First-principles data

Crystal & Space group & Method & Result \\
\hline
CS2 & Pa-3, no. 205 & LDA & unit cell volume (Z = 4) 272.4 Å³ \\
PdCl2 & C2/m, no. 12 & r²SCAN+rVV10 & cell volume (6 atoms) 136.8 Å³; volume per atom 22.81 Å³ \\
Sn4GeS4Se6 & P3m1, no. 156 & r²SCAN+D3(BJ) & cell volume 363.3 Å³; number of atoms in the cell 15 \\
TeS2 & Fdd2, no. 43 & PBEsol & cell volume V 617.1 Å³; number of atoms in the cell 24; volume per atom 25.71 Å³ \\